DFT results

* Co2NiGe3 in C2/m: DFT-PBEsol lowest optical phonon frequency at Γ (imaginary shown as negative) 106.7 cm-1
* La8Co3Ir2 in C2/m: DFT-r2SCAN Fermi-level DOS projected onto La 5d orbitals (per eV per La atom) 0.64, Fermi-level DOS projected onto La 4f orbitals (per eV per La atom) 0.066, Fermi-level DOS projected onto Co 3d orbitals (per eV per Co atom) 0.27, Fermi-level DOS projected onto Ir 5d orbitals (per eV per Ir atom) 0.17
* BaSrNiZn in R3m: r2SCAN+rVV10 λ_dip (reflectance) 460 nm, reflectivity at the bottom of the spectral dip 51 %
* Hf3Ge2/CdS(0001): r2SCAN with HSE06 band edges (remark: this method failed its lab check) electron injection barrier -0.24 eV, hole injection barrier 2.40 eV
* InTeS in P21/c: HSE06+SOC Seebeck coefficient along the maximum-conductivity direction at zero doping and T = 300 K 690 uV/K, Seebeck coefficient along the maximum-conductivity direction at zero doping and T = 600 K 422 uV/K, Seebeck coefficient along the maximum-conductivity direction at zero doping and T = 900 K 315 uV/K, Seebeck coefficient α without doping (second most conductive axis, T = 300 K) -415 uV/K, Seebeck coefficient α without doping (second most conductive axis, T = 600 K) -176 uV/K, Seebeck coefficient α without doping (second most conductive axis, T = 900 K) -119 uV/K
* Cd4SnSe2Te3 in R3m: DFT-r2SCAN lowest optical phonon frequency at Γ (imaginary shown as negative) 32.42 cm-1
* CsAuH3 in I4/mmm: DFT-r2SCAN static dielectric constant ε_0 7.6
* Ca2CrO4 in Pna21: DFT-HSE06 calculated VBM–CBM gap 3.63 eV